We ran r²SCAN+rVV10 with HSE06 band edges on Te_Ga in Cl1 Ga1 Te1 [Pnnm, orthorhombic] and found that its charge-state transition level (1-/2-) referenced to the VBM is 1.95 eV, its charge-state transition level (1-/2-) under the CBM is 1.08 eV, its charge-state transition level (2-/3-) referenced to the VBM is 2.67 eV and its charge-state transition level (2-/3-) under the CBM is 0.36 eV.
When La1 Ni9 Si3 [C2/m, monoclinic] is calculated with r2SCAN, the interband imaginary permittivity ε″ at 0.5 eV is 91, the interband imaginary permittivity ε″ at 0.75 eV is 63, the interband imaginary permittivity ε″ at 1 eV is 47, the interband imaginary permittivity ε″ at 1.25 eV is 34, the interband imaginary permittivity ε″ at 1.5 eV is 29 and the interband imaginary permittivity ε″ at 2 eV is 21.
We ran r²SCAN + spin-orbit coupling on ordered SrTe0.5S0.5 [R-3m, rhombohedral] and found that its relaxation-time-normalized electrical conductivity of the undoped crystal at 900 K is 9.8e-05 ×10¹⁸ per Ω m s.
We ran r²SCAN+rVV10 on I2 O1 Ta1 [C2/m, monoclinic] (absolute temperature 300 K) and found that its frequency at 50% cumulative lattice thermal conductivity for 100 nm grains is 79 cm-1 and its frequency at 90% cumulative lattice thermal conductivity for 100 nm grains is 238 cm-1.
We ran r2SCAN on Ba1 O3 Pd1 [P63mc, hexagonal] and found that its Psp is 29.4 μC/cm², its upper limit of the energy barrier to polarisation reversal is 9.0 meV/atom, its upper bound to the double-well depth of the polar distortion is 9.0 meV/atom, its upper limit of the intrinsic coercive field is 5.0 MV/cm and its total-energy difference E(nonpolar reference) − E(polar) is 9.0 meV/atom.
When amorphous SiB:H (38 at.% Si, 37 at.% B and 25 at.% H, 2.259 g/cc) is calculated with r²SCAN+rVV10 (remark: a learned potential made the glass), the Cahill-Pohl minimum thermal conductivity at 300 K is 1.5 W/(m K), the Cahill-Pohl lower limit to the thermal conductivity at high T is 2.0 W/(m K), the vL is 8.25 km/s and the S-wave velocity is 4.60 km/s.
When Al4 Cu1 Ge2 La1 [R-3m, rhombohedral] is calculated with r2SCAN, the average QTAIM charge of La is 1.47 e, the average QTAIM charge of Cu is -3.23 e, the average QTAIM charge of Al is 1.61 e and the average QTAIM charge of Ge is -2.34 e.
We ran HSE06 + spin-orbit coupling on the InAlP (In content 62.5%)/AlAs interface (substrate: GaAs(001)) and found that its CBM of the second layer relative to the first layer is -0.120 eV, its VBM of the first layer relative to the second layer is -0.0942 eV, its calculated energy gap of the first layer is 2.19 eV and its calculated energy gap of the second layer is 1.97 eV.
We ran r2SCAN on Cs1 F7 Hg2 Na2 [I4/mmm, tetragonal] and found that its E above hull is 22 meV/atom, its E_coh per atom is 3.11 eV/atom, its ρ_calc is 5.92 g/cm³ and its formation energy E_f calculated with spin–orbit coupling (SOC) is -2.273 eV/atom.
We ran r2SCAN on Hf5 Sn3 [P63/mcm, hexagonal] and found that its L* is 78, its colour parameter a* is -1, its b* (CIELAB color) is 5 and its chroma C* is 5.
We ran PBEsol on TiTa3O8 [Immm] and found that its elastic shear modulus is 95.2 GPa and its Young's modulus of elasticity is 252 GPa.
We ran HSE06 with spin-orbit coupling on Cd1 Mg1 P2 Sr1 [P21/m, monoclinic] and found that its calculated band-gap energy is 1.87 eV.
When VRuNiSi3 [Pmm2] is calculated with r²SCAN+rVV10, the mean atomic volume is 14.1 Å³/atom.
We ran r2SCAN on N2 Sn1 Zr3 [P63/mmc, hexagonal] and found that its unscreened plasma energy of the conduction electrons is 3.61 eV, its lowest bare plasma energy over all polarisations is 3.26 eV, its ħω of the lowest plasmon is 14.84 eV, its plasmonic figure of merit −ε′/ε″ at 633 nm is 0.23, its solar energy absorption of an opaque layer is 39 % and its T_vis of a 10 nm film is 18 %.
We ran r2SCAN on the (0001) surface of K3Na4Mn12Ga4As12Te4 [P-3m1] and found that its work function is 1.68 eV.
We ran LDA on Sn_As in As1 Cu3 S4 [P-43m, cubic] (sublattice concentration 1/4) and found that its electronic density of states near the Fermi level (within about 0.4 eV) is 0.421 states/eV per atom.
When B2 In1 Nb4 S1 [P-6m2, hexagonal] is calculated with r2SCAN, the mean interband ε″ (800–2500 nm) is 29.
When Ca2BiTaO6 [Cmc21] (at 300 K) is calculated with r2SCAN, the a-axis phonon thermal conductivity κph is 1.1 W/(m K), the b-direction phonon thermal conductivity kph is 0.83 W/(m K) and the c-axis lattice thermal conductivity is 1.5 W/(m K).
When scheelite-type BaWO4 [I41/a] is calculated with MVS, the calculated largest spacing between adjacent energy levels near the Fermi level is 5.544 eV and the calculated energy gap between occupied and unoccupied states is 5.544 eV.
We ran r²SCAN-L on Ta_Zr in In9 Zr2 [P-3m1, trigonal] (sublattice concentration 1/6) (remark: doubtful: it includes the strain energy of another functional's geometry) and found that its energy of substitution is 1.96 eV.
We ran HSE06 on ordered Mg0.75Cd0.25O [Cmmm, orthorhombic] (under an applied pressure of 15 GPa) and found that its calculated band-gap energy is 4.31 eV.
We ran r2SCAN on SrCaIr2Si2 [P4mm] and found that its L* is 71, its colour parameter a* is -1, its b* (CIELAB color) is 11 and its chroma C* is 12.
We ran r²SCAN+U on Cd2 Mn3 O8 [C2/m, monoclinic] and found that its largest phonon frequency in the Brillouin zone is 716 cm-1, its ωLO,max at Γ is 696 cm-1, its first moment of the normalized phonon density of states is 387 cm-1, its Debye characteristic temperature from the first moment of the phonon spectrum is 743 K, its maximum phonon gap width Δω_max is 0 cm-1 and its vibrational energy at 0 K is 72.1 meV/atom.
When Cmcm SnSe(010) on I4/mmm XeF2(101), fit 2 is calculated with r²SCAN+rVV10 with HSE06 band edges, the VBM of the film relative to the substrate is 2.00 eV and the CBM of the film relative to the substrate is -1.39 eV.